First-principles data

formula, space group, case, functional, result
triclinic Ca2CrTa2O8 (calcium chromium tantalum oxide), P-1, -, r²SCAN+U, largest spin moment within a sphere 3.05 μB
hexagonal Y-Mg-Tl compound YMgTl, P6_3/mmc, -, "Eliashberg theory (on r²SCAN's linear response, with PBEsol's spin-orbit correction)", "Sommerfeld coefficient γ in r2SCAN, with any correction for spin-orbit coupling 1.32 mJ/(mol K²); superconducting temperature by anisotropic Eliashberg theory in r2SCAN, with any correction for spin-orbit coupling 0.0 K; electron-phonon coupling λ 0.13; superconducting temperature by isotropic Eliashberg theory 0.0 K; product of λ and the phonons' mean square energy in r2SCAN, with any correction for spin-orbit coupling 32 meV²; logarithmic mean energy of the phonons that couple in r2SCAN, with any correction for spin-orbit coupling 11.7 meV"
MnCo2GaN, P4/mmm, -, r²SCAN + spin-orbit coupling, "orbital moments (spins along c, N) 0.004 μB; orbital moments (spins along a, Co) 0.039 μB; orbital moments (spins along a, N) 0.002 μB"
tetragonal MgInO2 (magnesium indium oxide), P4/nmm, -, r2SCAN meta-GGA, volume 14.0 Å³ per atom
rhombohedral Mg2FeIrO6 (magnesium iron iridium oxide), R3, -, r²SCAN+U, vibrational free energy (50 K) 70 meV/atom; vibrational free energy (100 K) 69 meV/atom; vibrational free energy (200 K) 62 meV/atom; vibrational free energy (298 K) 49 meV/atom; vibrational free energy (600 K) -28 meV/atom; vibrational free energy (1000 K) -185 meV/atom
(010)-oriented orthorhombic Au-Cu compound Au2Cu surface, Pnma, 6.0 Å thick film, EAM (force field), surface energy 1.38 J/m²
ZrTaCo4, F-43m, -, r2SCAN meta-GGA, shear modulus 80 GPa; Young's modulus 212 GPa
orthorhombic RbLaHgSe3 (rubidium lanthanum mercury selenide), Cmcm, -, r²SCAN+rVV10 shifted to the HSE06 gap, refractive index at long wavelengths 2.42; electronic permittivity 5.87; refractive index at 589 nm 2.66; birefringence at long wavelengths 0.148; birefringence at 589 nm 0.166; onset of direct absorption at 1 per μm 2.29 eV
orthorhombic K2AuP (potassium gold phosphide), Cmcm, Ba incorporated on the K sublattice (BaK), r²SCAN+rVV10 with HSE06 band edges, transition level above valence band (+1/0) 1.46 eV; transition level below conduction band (+1/0) 0.03 eV
rock-salt TiN, Fm-3m, "Ni substituting for Ti, 1 in 16", r2SCAN meta-GGA, density of states within about 0.4 eV of the Fermi level 0.409 states/eV per atom; spin polarisation near the Fermi level -5.19 %; net spin moment of the cell 1.89 μB; largest spin moment on one atom 1.498 μB
γ′-Fe3NiN, -, -, r2SCAN meta-GGA, formation energy -0.05 eV per atom
MnHP2O7, P21/c, -, r²SCAN+U, formation energy -2.20 eV per atom
monoclinic AgVO(AsO4), C2/c, -, r²SCAN+U, elastic constant (C44) 32.3 GPa; elastic constant (C55) 85.5 GPa; elastic constant (C66) 39.9 GPa; elastic constant (C15) 25.9 GPa; elastic constant (C25) 13.0 GPa; elastic constant (C35) -26.8 GPa
tetragonal Tl2CdSiS4, I-42m, with the lattice vectors of Tl2CdGeS4, HSE06 hybrid DFT, calculated smallest direct gap 1.797 eV; hole mass (harmonic mean over directions) 0.760 m_e
monoclinic CaGeIrO5, C2/c, -, r2SCAN meta-GGA, mean Bader charge (Ca) 1.65 e; mean Bader charge (Ge) 2.43 e; mean Bader charge (Ir) 1.82 e; mean Bader charge (O) -1.18 e
orthorhombic Li-Pd-Sn compound Li3Pd2Sn, Fddd, -, r2SCAN meta-GGA, mean Bader basin volume (Li) 3.6 Å³; mean Bader basin volume (Pd) 27.8 Å³; mean Bader basin volume (Sn) 25.2 Å³
monoclinic CuGeSiP3, Cm, -, r²SCAN+rVV10, net magnetic moment 0.00 μB per atom
orthorhombic La2SnO2Se3, Pnma, -, r2SCAN meta-GGA, mean electron effective mass 0.49 electron masses
cubic Sr6BiO8 (strontium bismuth oxide), Fm-3m, -, r2SCAN meta-GGA, states at the Fermi level 0.20 per eV per atom
tetragonal KNa4CuO2Se, P4/mmm, uniaxially strained by -3% along [001], MACE-MPA-0+D3(BJ) (machine-learned potential), volume 20.3 Å³ per atom
monoclinic Y5Sb2 (yttrium antimonide), C2/c, -, r²SCAN+rVV10, net magnetic moment 0.36 μB per atom
tetragonal LaMn2GeSi, I4mm, -, PBEsol+DMFT, largest lasting moment of a d shell in the paramagnet 2.129 μB; largest instantaneous moment of a d shell 2.744 μB
C28H34N4O4, P-1, -, r²SCAN+rVV10, energy above hull 190 meV/atom; cohesive energy 4.80 eV/atom; density 1.35 g/cm³
rhombohedral Ra4US6 (radium uranium sulfide), R-3c, -, r²SCAN+rVV10, other spins edge below the valence band top 1.53 eV; other spins edge above the conduction band bottom 0.69 eV